Calculations on Cr₄OF₁₁ [C2, #5] (at 600 K) with r2SCAN+U yield a lattice thermal conductivity within one 100 nm grain (a) of 6.3 W/(m K), a lattice thermal conductivity within one 100 nm grain (b) of 5.0 W/(m K) and a lattice thermal conductivity within one 100 nm grain (c) of 4.5 W/(m K). Calculations on Sn₃S₂Se [Immm, #71] (on the lattice of Pb3S2Se) with N12-SX yield a calculated band gap of 0.23 eV. With r2SCAN+rVV10 with HSE06 band edges, we obtain for the Sr₃BiN(100) [Pm-3m]/SrO(100) [Fm-3m] interface a valence offset (film less substrate) of 3.25 eV and a conduction offset (film less substrate) of -0.800 eV. Calculations on Pt7Al3 [C2/m] with r²SCAN yield an electrons per atom (filled shells, Pt 5d) of 9.0, a band centre from the Fermi level (filled shells, Pt 5d) of -3.59 eV, an electrons per atom (filled shells, Al 3p) of 2.1 and a band centre from the Fermi level (filled shells, Al 3p) of -4.95 eV.